SOGGA11 predicts that Al8P5As3 [Amm2] (Amm2 order with 54% unlike pairs) has an enthalpy of formation of -0.71 eV atom⁻¹. SevenNet-0 (machine-learned potential) predicts that AlPbP [R3m, rhombohedral] has an enthalpy of formation of -0.27 eV atom⁻¹. DFT (PBEsol) gives Sr2NbIrO6 [Fm-3m, cubic] an enthalpy of formation of -2.45 eV atom⁻¹. DFT-LDA predicts that Ti2ZrVGe2 [P-4m2, tetragonal] has an enthalpy of formation of -0.54 eV atom⁻¹. r2SCAN meta-GGA predicts that rutile-type tellurium(IV) oxide has an enthalpy of formation of -0.72 eV atom⁻¹. As measured, TeO2 (P41212) has a formation enthalpy of -322.6 kJ/mol (298 K). r2SCAN meta-GGA gives Sr2Cu2HfSe5 [C2/m, monoclinic] an enthalpy of formation of -1.45 eV atom⁻¹. r2SCAN meta-GGA predicts that In2SnGeP4 [Fmm2] has an enthalpy of formation of -0.10 eV atom⁻¹. r²SCAN+rVV10 gives LuWN2 [P-1, triclinic] an enthalpy of formation of -1.22 eV atom⁻¹. r²SCAN+rVV10 predicts that Rb2NaAmCl6 [C2/m, monoclinic] has an enthalpy of formation of -2.33 eV atom⁻¹. r2SCAN meta-GGA gives Cu5Al4 [I4/mmm, tetragonal] an enthalpy of formation of -0.16 eV atom⁻¹. DFT (PBEsol) gives V5In4 [I4/mmm, tetragonal] an enthalpy of formation of 0.22 eV atom⁻¹. r2SCAN meta-GGA gives Ca2Pd4Al3 [Cmce] an enthalpy of formation of -0.84 eV atom⁻¹. r2SCAN meta-GGA predicts that CuBe2GaS4 [I-4, tetragonal] has an enthalpy of formation of -0.95 eV atom⁻¹. DFT (PBEsol) gives HfPt2Be8 [R3m, rhombohedral] an enthalpy of formation of -0.39 eV atom⁻¹. SevenNet-0 (machine-learned potential) gives Pt5SnSi [P4/mmm, tetragonal] an enthalpy of formation of -0.52 eV atom⁻¹. DFT-LDA gives Sr2CdSi [Amm2, orthorhombic] (remark: doubtful: it includes the strain energy of another functional's geometry) an enthalpy of formation of -0.34 eV atom⁻¹. DFT-LDA predicts that Ag4CdGe2S7 [Cc, monoclinic] (remark: doubtful: it includes the strain energy of another functional's geometry) has an enthalpy of formation of -0.35 eV atom⁻¹. r²SCAN+rVV10 predicts that C10H11NO2S [P-1, triclinic] has an enthalpy of formation of -0.19 eV atom⁻¹. r2SCAN meta-GGA predicts that V2MnRh [P4/mmm, tetragonal] has an enthalpy of formation of -0.27 eV atom⁻¹. LAK gives Ca3Zn2P4 [C2/m, monoclinic] (remark: doubtful: it includes the strain energy of another functional's geometry) an enthalpy of formation of -0.96 eV atom⁻¹. r2SCAN meta-GGA gives SrCuP2 [Fmm2, orthorhombic] an enthalpy of formation of -0.69 eV atom⁻¹. WC predicts that VMoSi [Pnma, orthorhombic] (remark: doubtful: it includes the strain energy of another functional's geometry) has an enthalpy of formation of -0.33 eV atom⁻¹. r2SCAN meta-GGA predicts that a disordered solid solution of ZrN0.767C0.233 [Fm-3m, cubic] has an enthalpy of formation of -1.75 eV atom⁻¹. r2SCAN meta-GGA gives antiperovskite Sr3SnO [Pm-3m, cubic] an enthalpy of formation of -1.72 eV atom⁻¹.